First-principles data

We ran DFT (r2SCAN) on AuCdY4 [P4/mmm, no. 123] and found that its mean atomic volume is 28.0 Å³ per atom.
When InMg2Pd2 [Immm, no. 71] is calculated with DFT (r2SCAN), the plasma energy is 6.38 eV, the root-mean-square Fermi velocity is 9.30 ×10⁵ m/s, the ρ0 × λ is 12.1 ×10⁻¹⁶ Ω m², the lowest free-carrier plasma energy is 4.87 eV, the largest principal value of ωp is 7.84 eV and the ρ × λ (best axis) is 8.46 ×10⁻¹⁶ Ω m².
When Al2AuLaPd [P4/nmm, no. 129] is calculated with DFT (r2SCAN), the density of states at the Fermi level with spin-orbit coupling is 0.55 per eV per atom.
We ran DFT (r2SCAN) on AgSnTm [P-62m, no. 189] and found that its average QTAIM charge of Tm is 1.55 e, its average QTAIM charge of Ag is -0.54 e and its average QTAIM charge of Sn is -1.01 e.
When a Li_Zn center in trirutile O6Ta2Zn (growth conditions most conducive to defect formation) is calculated with r2SCAN with HSE06 band edges (remark: further charges may be stable), the E_f(q = -1, EF = E_VBM) is 2.35 eV.
We ran DFT (r2SCAN) on AlC2CuTi4 [P-6m2, no. 187] and found that its lightness (L*) is 72, its CIE a* is -2, its b* (CIELAB color) is -1 and its C*ab is 2.
We ran DFT (r2SCAN) on Cu3(CO3)2(OH)2 [P21/c] and found that its NN H–O separation is 0.97 angstrom, its NN C–O separation is 1.28 angstrom and its NN Cu–O separation is 1.93 angstrom.
We ran DFT (LDA) on Li4FeN2 [Immm] (remark: doubtful) and found that its E_f is -0.45 eV atom⁻¹.
When Al4Au2Y3 [C2/m, no. 12] is calculated with DFT (r2SCAN), the NN Au–Al separation is 2.60 angstrom, the NN Y–Al separation is 3.00 angstrom and the NN Y–Au separation is 3.06 angstrom.
When MgO7S2 [P-1, no. 2] is calculated with DFT (r2SCAN), the NN S–O separation is 1.44 angstrom and the NN Mg–O separation is 2.04 angstrom.
When Cd2IP3 [C2/c, no. 15] is calculated with r2SCAN with spin–orbit coupling, the intrinsic conductivity normalised by the scattering time τ along the axis of highest σ at 900 K is 0.0018 ×10¹⁸ per Ω m s, the intrinsic conductivity per relaxation time σ/τ at 900 K along the second most conductive axis is 0.0014 ×10¹⁸ per Ω m s and the intrinsic conductivity per relaxation time σ/τ at 900 K along the least conductive axis is 0.0010 ×10¹⁸ per Ω m s.
We ran DFT (r2SCAN) on the (103) facet of Al2BaGe2 [I4/mmm, no. 139] and found that its electron work function is 3.63 eV.
When Br2FrNa [P4/nmm, no. 129] is calculated with hybrid DFT (HSE06), the calculated band gap is 5.10 eV.
We ran r2SCAN+rVV10 on CsRbHfTe3 [C2/c] and found that its E_above_hull is 39 meV atom⁻¹, its crystal binding energy relative to isolated atoms is 3.80 eV atom⁻¹, its density is 5.15 g/cm^3 and its formation energy with SOC is -1.162 eV atom⁻¹.
When Ca2H2O6S [C2/c, no. 15] is calculated with DFT (r2SCAN), the first-order pressure coefficient of the electronic gap is 63.7 meV/GPa, the calculated band gap volume deformation potential is -3.80 eV, the calculated volume deformation potential of the minimum direct band gap is -3.21 eV and the bulk modulus of elasticity is 59.6 GPa.
We ran DD-RSH-CAM on a H_i center in chalcopyrite AgInS2 and found that its E(+/0) - E_VBM is 2.04 eV and its E_CBM - E(+/0) is 0.02 eV.